HfO2 [Pca21]; PBE0; ΔEf: -3.6 eV/atom; vs experimental value: HfO2 (phase not stated): formation enthalpy = -271.5 kcal/mol (298 K)
Cs2CaLuI6 [P-6m2, #187]; r2SCAN; ΔEf: -1.7 eV/atom
nickel tantalate (NiTa2O6) [Immm, #71]; PBE; ΔEf: -2.3 eV/atom
dipotassium tetratungstate (K2W4O13) [P-1, #2]; r2SCAN+rVV10; ΔEf: -2.4 eV/atom